Computed values

We ran DFT-r2SCAN on orthorhombic ThTi2Si2C (Pmmn) and found that its cell volume V (Z = 2) is 210.2 Å³.

When Na2Fe2OSe2 (I4/mmm) is calculated with DFT-r2SCAN, the unit cell volume is 244.0 Å³ and the number of atoms in the cell is 14.

We ran DFT-PBEsol on trigonal GaAl5N3As3 (P3m1) and found that its unit cell volume is 191.0 Å³ and its number of atoms in the cell is 12.

We ran DFT-r2SCAN on rhombohedral barium osmium rhodium oxide (Ba2OsRhO6) (R-3) and found that its unit cell volume (hexagonal axes, 30 atoms) is 395.9 Å³ and its volume per atom is 13.20 Å³.

When orthorhombic cadmium metavanadate (Pnma) is calculated with DFT-r2SCAN, the unit-cell volume (36 atoms) is 407.5 Å³.

We ran vdW-DF-C09 on cubic intermetallic Lu2CuAu (Fm-3m) and found that its cell volume is 316.5 Å³ and its number of atoms in the cell is 16.

We ran SevenNet-l3i5 (machine-learned potential) on tetragonal aluminum gallium nitride (AlGaN2) (P4/mmm) and found that its unit cell volume (4 atoms) is 36.49 Å³ and its volume per atom is 9.122 Å³.

When trigonal cobalt nickel carbide (Co3Ni3C) (P-31m) is calculated with DFT-r2SCAN, the unit cell volume is 142.0 Å³ and the number of atoms in the cell is 14.

We ran DFT-r2SCAN on orthorhombic actinium titanium oxide (Ac2TiO5) (Pnma) and found that its volume of the unit cell (Z = 4) is 533.8 Å³ and its volume per atom is 16.68 Å³.

We ran PET-OMat-S (machine-learned potential) on V4Co4Sn3Si (P-43m) and found that its cell volume is 185.8 Å³ and its number of atoms in the cell is 12.

When orthorhombic potassium palladium sulfide (K2PdS2) (Cmc2_1) is calculated with r2SCAN+rVV10, the volume of the unit cell is 487.7 Å³, the number of formula units Z is 4 and the volume per atom is 24.39 Å³.

When Fe2Co3Si (P-3m1) is calculated with HSEsol, the volume of the conventional unit cell is 65.98 Å³, the number of atoms in the cell is 6 and the volume per atom is 11.00 Å³.

We ran DFT-r2SCAN on orthorhombic TiCr2SiB4 (Pmmm) and found that its unit cell volume is 70.40 Å³ and its number of formula units Z is 1.

We ran DFT-PBEsol on trigonal Ca2PCl (P3m1) and found that its cell volume (Z = 1) is 110.9 Å³.

We ran DFT-PBEsol on CoPt3 (Pm-3m) and found that its volume of the unit cell is 56.20 Å³, its number of atoms in the cell is 4 and its volume per atom is 14.05 Å³.

When cubic titanium dioxide (Fd-3m) is calculated with DFT-r2SCAN, the cell volume V (Z = 8) is 581.3 Å³.

When orthorhombic GaAl2PAs2 (Imm2) is calculated with DFT-PBE, the cell volume is 271.8 Å³ and the number of atoms in the cell is 12.

When CuMn2InS4 (I-42m) is calculated with DFT-r2SCAN, the unit cell volume is 339.3 Å³ and the number of atoms in the cell is 16.

We ran DFT-r2SCAN on orthorhombic intermetallic Nb3W2Mo (Amm2) and found that its unit cell volume is 200.5 Å³ and its number of formula units Z is 2.

When trigonal titanium manganese gallium silicide (Ti6Mn9Ga2Si) (P-3m1) is calculated with DFT-r2SCAN, the conventional cell volume (Z = 1) is 256.7 Å³.

When LiZrRuBi (F-43m) is calculated with SevenNet-0+D3(BJ) (machine-learned potential), the cell volume is 284.2 Å³ and the number of atoms in the cell is 16.

We ran N12 on rhombohedral intermetallic Pb5Sn3 (R3m) and found that its unit cell volume (hexagonal axes) is 963.3 Å³ and its number of formula units Z is 3.

When β-cesium chloride is calculated with PET-OMAD-S (machine-learned potential), the volume of the unit cell is 326.9 Å³ and the number of formula units Z is 4.

When Ag2In (Pmm2) is calculated with PET-OMAD-S (machine-learned potential), the conventional cell volume (Z = 4) is 225.3 Å³.